| compound | symmetry | system | functional | remark | result |
|---|---|---|---|---|---|
| La4GePS2 | P2/m, #10 | - | r2SCAN+rVV10 | - | energy above hull 12 meV/atom; cohesive energy 5.80 eV/atom; states at Fermi level 0.27 per eV per atom; unenhanced Sommerfeld coefficient 5.04 mJ/(mol K²); density 5.49 g/cm³ |
| Se0.67Ga0.24Sb0.09 glass | - | - | r2SCAN+rVV10 | a learned potential made the glass | vibrational entropy at 300 K 4.88 k_B per atom; zero-point energy 26.3 meV/atom |
| NbAu2Zn3 | P4/mmm, #123 | - | r2SCAN | - | energy above hull 54 meV/atom; cohesive energy 3.12 eV/atom; states at Fermi level 0.42 per eV per atom; unenhanced Sommerfeld coefficient 5.94 mJ/(mol K²); density 12.01 g/cm³; formation energy with spin-orbit coupling -0.180 eV/atom |
| Sc6SeS5 | C2/m | - | r2SCAN | - | energy above hull 31 meV/atom; cohesive energy 5.51 eV/atom; states at Fermi level 0.47 per eV per atom; unenhanced Sommerfeld coefficient 13.2 mJ/(mol K²); density 3.88 g/cm³ |
| silicon boron oxynitride glass (Si0.7B0.3O1.105N0.497) | - | - | r2SCAN+rVV10 | a learned potential made the glass | vibrational entropy at 300 K 1.47 k_B per atom; zero-point energy 114 meV/atom |
| Rh2In3Sn | Fmm2 | - | PBEsol+DMFT | - | electronic heat capacity coefficient γ 6.174 mJ/(mol K²) |
| Sc4Te5S | C2/m | - | r2SCAN+rVV10 | - | vibrational entropy (50 K) 51 J/(mol K); vibrational entropy (100 K) 145 J/(mol K); vibrational entropy (200 K) 286 J/(mol K); vibrational entropy (298 K) 379 J/(mol K); vibrational entropy (600 K) 549 J/(mol K); vibrational entropy (1000 K) 676 J/(mol K) |
| MnGa | P213, #198 | on the lattice of MnSi | PBEsol+DMFT | - | electronic heat capacity coefficient γ 39.02 mJ/(mol K²) |
| HfWTi2O8 | Cmmm, #65 | - | PBEsol+DMFT | - | electronic heat capacity coefficient γ 22.86 mJ/(mol K²) |
| Sc2CoRh5B2 | P4/mbm, #127 | - | r2SCAN | - | energy above hull 0.0 meV/atom; cohesive energy 6.00 eV/atom; states at Fermi level 0.49 per eV per atom; unenhanced Sommerfeld coefficient 11.5 mJ/(mol K²); density 8.72 g/cm³ |
| Y3AlO6 | R-3, #148 | - | r2SCAN | - | isochoric heat capacity (50 K) 19 J/(mol K); isochoric heat capacity (100 K) 67 J/(mol K); isochoric heat capacity (200 K) 150 J/(mol K); isochoric heat capacity (298 K) 193 J/(mol K); isochoric heat capacity (600 K) 233 J/(mol K); isochoric heat capacity (1000 K) 243 J/(mol K) |
| Y3ScO6 | Ia-3, #206 | - | r2SCAN | - | vibrational entropy (50 K) 7 J/(mol K); vibrational entropy (100 K) 37 J/(mol K); vibrational entropy (200 K) 117 J/(mol K); vibrational entropy (298 K) 189 J/(mol K); vibrational entropy (600 K) 342 J/(mol K); vibrational entropy (1000 K) 465 J/(mol K) |
| Sc4PS2 | Cmcm | - | r2SCAN | - | energy above hull 43 meV/atom; cohesive energy 5.32 eV/atom; states at Fermi level 0.62 per eV per atom; unenhanced Sommerfeld coefficient 10.29 mJ/(mol K²); density 3.49 g/cm³ |
| Ca2SnO4 | Pbam, #55 | - | r2SCAN | - | isochoric heat capacity (50 K) 14.0 J/(mol K); isochoric heat capacity (100 K) 51.1 J/(mol K); isochoric heat capacity (200 K) 110.6 J/(mol K); isochoric heat capacity (298 K) 138.6 J/(mol K); isochoric heat capacity (600 K) 164.5 J/(mol K); isochoric heat capacity (1000 K) 170.8 J/(mol K) |
| Cu5Ga2S7 | C2, #5 | - | r2SCAN | - | energy above hull 0.0 meV/atom; cohesive energy 3.82 eV/atom; states at Fermi level 0.59 per eV per atom; unenhanced Sommerfeld coefficient 19.5 mJ/(mol K²); density 4.48 g/cm³ |
| PbMgSeTe | R3m, #160 | - | PBEsol | - | entropy at 298.15 K 178.60 J/(mol K) |